Simulation summary

When LaNi5Si3 (Cmcm) is calculated with r²SCAN, the net magnetic moment is 0.00 μB per formula unit.